Computed values

With HSE06, as a correction to r²SCAN+rVV10, we obtain for a (10-13) slab of RbBiSe2 (space group No. 194) (remark: about 0.7 eV more on a face of like energy) a HSE06 ionization potential of the most stable surface of 4.76 eV and a depth of the HSE06 conduction band minimum below the vacuum level of 3.09 eV.

With HSE06, as a correction to r²SCAN+rVV10, we obtain for the (010) surface of orthorhombic ZnGeN2 (space group Pna21) a HSE06 ionization potential of the most stable surface of 6.80 eV and a depth of the HSE06 conduction band minimum below the vacuum level of 3.50 eV.